We ran r2SCAN+U and HSE06 on BiNiO3 (R3) and found that its elastic modulus c11 is 244 GPa, its elastic modulus c12 is 126 GPa, its elastic modulus c13 is 92.2 GPa, its elastic modulus c33 is 166 GPa, its elastic modulus c44 is 66.3 GPa and its elastic modulus c14 is -3.0 GPa.
We ran r2SCAN+rVV10 on MnGa2TeSe3 (P1) and found that its electron occupation of the 3d subshell per manganese atom is 5.3, its Mn 3d-band center vs. VBM (occupied states) is -2.86 eV, its electron occupation of the 4s subshell per gallium atom is 1.1, its Ga 4s-band center vs. VBM (occupied states) is -7.17 eV, its electron occupation of the 4p subshell per gallium atom is 1.8 and its electron occupation of the 5s subshell per tellurium atom is 1.7.